Computed values

* CrV2Se2S4 (Pc, no. 7): r2SCAN+rVV10 average on-site force constant of Cr 229 N/m, average on-site force constant of V 221 N/m, average on-site force constant of Se 146 N/m, average on-site force constant of S 152 N/m
* InSc2Al4N7 (R3m, no. 160), biaxially strained by -1% in the (0001) plane: HSE06 theoretical bandgap energy 2.64 eV
* Nb3Ti4Ge4 (Immm, no. 71), at the lattice parameters of Nb3Co4Ge4: N12 DOS within ~0.4 eV of E_F 0.654 states/eV per atom
* amorphous SiNO (atomic ratio Si:N:O = 40:40:20), chlorine on the nitrogen site: HSE06 (remark: this method missed its lab check in oxides; a learned potential made the glass; only 2 of 6 sites gave a value) σ[ε_vert(+1→+2) − E_VBM] over sites 0.02 eV, σ[ε_vert(+1→0) − E_VBM] over sites 0.15 eV